| Formula | Space group | Method | Result | lab value |
|---|---|---|---|---|
| Ba2La3P3H4 | I4/mmm | r²SCAN | volumetric mass density 4.57 g/cc; cohesive energy per atom 4.15 eV per atom | - |
| nickel monoarsenide (NiAs) | I4/mmm | r²SCAN | volumetric mass density 6.14 g/cc; cohesive energy per atom 3.88 eV per atom; DOS at EF 0.81 per eV per atom | NiAs (hexagonal, P63/mmc): density = 7.57 g/cm³ |
| KCuF4 | I4/mcm | r²SCAN | volumetric mass density 3.60 g/cc; cohesive energy per atom 3.57 eV per atom | - |
| LaNiSiH | P3m1 | r²SCAN | volumetric mass density 5.86 g/cc; cohesive energy per atom 4.56 eV per atom; DOS at EF 0.577 per eV per atom | - |
| Li2Cu2O3 | C2/m | r²SCAN | volumetric mass density 4.68 g/cc; cohesive energy per atom 4.06 eV per atom | - |
| Mn2CoZnC | P4/mmm | GGA-PBE | volumetric mass density 7.38 g/cc; E_hull (compound itself excluded from the hull) 35 meV atom⁻¹; cohesive energy per atom 4.39 eV per atom; DOS at EF 0.77 per eV per atom | - |
| ZrRhPb | P-62m | r2SCAN+rVV10 | volumetric mass density 11.35 g/cc; cohesive energy per atom 5.52 eV per atom; DOS at EF 0.29 per eV per atom | - |
| bismuth zinc titanate (Bi2ZnTiO6) | I4mm | r2SCAN+U | volumetric mass density 7.82 g/cc | - |